First-principles data

DFT (LDA) predicts that tetragonal Ti3C2N in I4/mmm, #139 has a cell volume V of 113.7 Å³, a number of formula units Z of 2 and a volume per atom of 9.475 Å³. GFN1-xTB (tight binding) gives monoclinic Ga3AlPAs3 in Pm, #6 a cell volume V of 184.3 Å³ and a number of formula units Z of 1. rev-vdW-DF2 predicts that hexagonal BaSrPH in P63mc, #186 has a cell volume V (Z = 2) of 232.1 Å³. DFT (LDA) gives rhombohedral cesium hexafluoroarsenate in R-3, #148 a cell volume V (hexagonal axes) of 362.9 Å³, a number of atoms in the cell of 24 and a volume per atom of 15.12 Å³.